Q: What does r²SCAN+U give for monoclinic NbCo3O8 (Cc)?
A: The cell volume V (48 atoms) is 499.2 Å³ and the volume per atom is 10.40 Å³.

Q: What does DFT (PBEsol) give for monoclinic indium germanate?
A: The cell volume V (Z = 2) is 287.7 Å³ and the volume per atom is 13.08 Å³.

Q: What does r²SCAN+rVV10 give for hexagonal BiAuLa (P63/mmc)?
A: The cell volume V (12 atoms) is 337.1 Å³ and the volume per atom is 28.09 Å³.

Q: What does DFT (PBEsol) give for cubic MgCaRb2F6 (Fm-3m)?
A: The cell volume V is 608.0 Å³ and the number of formula units Z is 4.

Q: What does DFT (PBE) give for wurtzite aluminum antimonide?
A: The cell volume V is 121.0 Å³, the number of formula units Z is 2 and the volume per atom is 30.24 Å³.

Q: What does DFT (PBEsol) give for w-boron arsenide?
A: The cell volume V is 54.55 Å³ and the number of formula units Z is 2.

Q: What does r²SCAN+U give for Na2MnGeO4 (Pc)?
A: The cell volume V is 221.8 Å³ and the number of atoms in the cell is 16.

Task: estimate the PET-MAD-S 1.6 (machine-learned potential) result for cubic PbSc3C (Pm-3m).
Answer: cell volume V (5 atoms) 94.03 Å³

Q: What does HSE06 hybrid DFT give for Cu2BeGeS4 (I-42m)?
A: The cell volume V (16 atoms) is 277.4 Å³ and the volume per atom is 17.34 Å³.

Task: estimate the DFT (PBEsol) result for monoclinic indium(III) oxide (C2/m).
Answer: cell volume V (20 atoms) 264.5 Å³

Q: What does SevenNet-0 (machine-learned potential) give for ordered Hf0.5Zr0.5O2 (Pc)?
A: The cell volume V is 138.0 Å³ and the number of atoms in the cell is 12.

Task: estimate the DFT-LDA result for orthorhombic tin(II) sulfide (Pnma).
Answer: cell volume V 182.3 Å³, number of formula units Z 4 and volume per atom 22.79 Å³

Q: What does DFT (PBEsol) give for cubic Ru6Nb2B (Fm-3m)?
A: The cell volume V is 486.0 Å³ and the number of formula units Z is 4.

Q: What does SevenNet-0 (machine-learned potential) give for tetragonal Zn4Co3Fe (P4/mmm)?
A: The cell volume V is 97.68 Å³, the number of atoms in the cell is 8 and the volume per atom is 12.21 Å³.

Task: estimate the r2SCAN meta-GGA result for tetragonal Bi2MnLa (P4/nmm).
Answer: cell volume V (Z = 2) 230.0 Å³ and volume per atom 28.75 Å³

Q: What does PET-OMat-S (machine-learned potential) give for trigonal Al3Ni5 (P3m1)?
A: The cell volume V (8 atoms) is 97.78 Å³ and the volume per atom is 12.22 Å³.